DFT results

Q: What does r²SCAN give for YbHg$_2$ (P6/mmm)?
A: The D(E$_F$) is 0.73 per eV per atom.

Task: estimate the r²SCAN+rVV10 result for Sn$_5$PSe$_4$ (I4/mmm).
Answer: D(E$_F$) 0.27 per eV per atom

Q: What does r²SCAN give for CoRh$_4$Ir$_4$ (I4/mmm)?
A: The D(E$_F$) is 1.05 per eV per atom.

Task: estimate the r²SCAN result for PdCu$_8$ (I4/mmm).
Answer: D(E$_F$) 0.27 per eV per atom

Q: What does r²SCAN give for Pu3CSb (Pm-3m)?
A: The D(E$_F$) is 1.94 per eV per atom.

Q: What does r²SCAN give for SrNi$_5$Sb$_3$ (Cmcm)?
A: The D(E$_F$) is 0.51 per eV per atom.

Task: estimate the r²SCAN result for Sc$_3$Zn$_4$Sn$_2$ (C2/m).
Answer: D(E$_F$) 0.47 per eV per atom

Q: What does r²SCAN give for NiAg$_2$Au$_8$ (C2/m)?
A: The D(E$_F$) is 0.37 per eV per atom.